{"compound": "Cu2WS4 on BiClTe", "method": "r2SCAN+rVV10", "binding energy E_b [meV/Å²]": 11.6, "van der Waals gap [Å]": 3.42, "interfacial dipole shift [eV]": 0.0361}